First-principles data

We ran rev-vdW-DF2 on ZrGeSn2S4Se4 [P3m1] and found that its unit cell volume (12 atoms) is 284.5 Å³. When kesterite-type Cu₂ZnGeTe₄ is calculated with PET-OMAD-S (machine-learned potential), the volume of the unit cell is 428.1 Å³ and the number of formula units Z is 2.